Calculated properties

compound, space group, theory, remark, total magnetic moment per formula unit [μB]
Ti₃MoRu₃Co, "P4mm, No. 99", DFT-PBEsol, another spin order may be lower, 1.48